crystal; symmetry; system; functional; remark; result
CaAu6Ge2; P4/mmm; neutral Ca interstitial, 36-atom cell; r2SCAN meta-GGA; -; density of states within about 0.4 eV of the Fermi level 0.293 states/eV per atom
SrPtAlGaSi; C2; -; SG4; -; "density of states within about 0.4 eV of the Fermi level 0.375 states/eV per atom; energy of mixing from SrPtAl2Si and SrPtGa2Si in the I4mm structure 5.568 meV/atom"
TaMoS3Se; R3m; -; vdW-DF3-opt1; doubtful: the cells may differ in a second way, such as a distortion that only some of them made, so their differences needn't come from the stated change; density of states within about 0.4 eV of the Fermi level 0.375 states/eV per atom
PuPd2Si2; I4/mmm; +2.4% biaxial strain in the (110) plane; LDA+SOC; -; "density of states within about 0.4 eV of the Fermi level 1.327 states/eV per atom; largest spin moment on one atom 4.474 μB; largest orbital moment on one atom, in size 2.805 μB"
TaNb2C3; C2/m; P substituting for C (site 1 of 2), 1 in 18; GGA-PBEsol; -; density of states within about 0.4 eV of the Fermi level 0.348 states/eV per atom
V3Cr2W7; Immm; -; GGA-PBEsol; -; "density of states within about 0.4 eV of the Fermi level 0.511 states/eV per atom; shear modulus (Hill average) 124.2 GPa; Young's modulus (Hill average) 325.7 GPa; highest zone-centre vibration of the computed cell 321.4 cm⁻¹; energy of mixing from VW3 and VCr3 in the Fm-3m structure 35.36 meV/atom; Poisson's ratio (Hill average) 0.311"
HfTi2MoN4; P-3m1; -; HISS; -; density of states within about 0.4 eV of the Fermi level 0.290 states/eV per atom
Nb6PdGa; P-3; -; SCAN+rVV10; -; density of states within about 0.4 eV of the Fermi level 0.946 states/eV per atom
YbPdCu4; F-43m; Pt substituting for Cu, 1 in 16; r2SCAN meta-GGA; doubtful; density of states within about 0.4 eV of the Fermi level 2.377 states/eV per atom
LiAl3Cu12; Im-3m; -; r2SCAN meta-GGA; -; "density of states within about 0.4 eV of the Fermi level 0.285 states/eV per atom; energy of mixing from LiCu3 and AlCu3 in the Pm-3m structure -12.21 meV/atom"
Heusler Co2FeSi; -; Zn dopant on a Si site (Zn_{Si}), 1 in 8; vdW-DF2; -; "density of states within about 0.4 eV of the Fermi level 1.059 states/eV per atom; spin polarisation near the Fermi level -62.20 %; net spin moment of the cell 42.81 μB; largest spin moment on one atom 2.768 μB"
Mg4YPt5; P4/mmm; neutral antisite Pt on the Mg sublattice (Pt_{Mg}) (10-fold site), 40-atom cell; vdW-DF2; -; density of states within about 0.4 eV of the Fermi level 0.341 states/eV per atom
Au4In2SnSb; Pmm2; -; GGA-PBEsol; -; "density of states within about 0.4 eV of the Fermi level 0.376 states/eV per atom; highest zone-centre vibration of the computed cell 139.5 cm⁻¹"
dihafnium sulfide; P-3m1; -; DFT-LDA; -; density of states within about 0.4 eV of the Fermi level 0.325 states/eV per atom
B2 PdIn; -; Ti dopant on an In site (Ti_{In}), 6.25% Ti; GGA-PBEsol; -; density of states within about 0.4 eV of the Fermi level 0.456 states/eV per atom
Mg9LaY2; R-3m; Sr dopant on a La site (Sr_{La}), 1 in 4; r²SCAN+SOC; -; density of states within about 0.4 eV of the Fermi level 0.792 states/eV per atom
NbPt; Pmma; -; GGA-PBEsol; -; density of states within about 0.4 eV of the Fermi level 0.802 states/eV per atom
Sc3Ir2NiSn3; P-62m; In substituting for Sn, 11.1% In; vdW-DF-cx; -; density of states within about 0.4 eV of the Fermi level 0.401 states/eV per atom
Sc3AsS2; Immm; neutral S interstitial, 30-atom cell; r²SCAN+rVV10; -; density of states within about 0.4 eV of the Fermi level 0.415 states/eV per atom
Zr4Zn3Al; P4/mmm; -; OFR2; -; density of states within about 0.4 eV of the Fermi level 0.722 states/eV per atom
CoCuIn2; P6/mmm; Sn dopant on an In site (Sn_{In}) (next to 3 Co, 3 Cu and 3 In), 1 in 18; r2SCAN meta-GGA; -; "density of states within about 0.4 eV of the Fermi level 0.373 states/eV per atom; spin polarisation near the Fermi level -24.03 %; net spin moment of the cell 13.15 μB; largest spin moment on one atom 1.645 μB"
La3Zn2Sn2; Immm; -; r2SCAN meta-GGA; -; density of states within about 0.4 eV of the Fermi level 0.762 states/eV per atom
Nb2MoWSe10; P-4m2; -; SCAN; -; density of states within about 0.4 eV of the Fermi level 0.428 states/eV per atom
Fe10CoPd; C2/m; +2% uniaxial strain along [010], other dimensions held; GGA-PBEsol; -; "density of states within about 0.4 eV of the Fermi level 0.838 states/eV per atom; spin polarisation near the Fermi level -12.33 %; largest spin moment on one atom 2.748 μB; energy relative to the unstrained cell 3.446 meV/atom; uniaxial stress, positive in tension 4.897 GPa"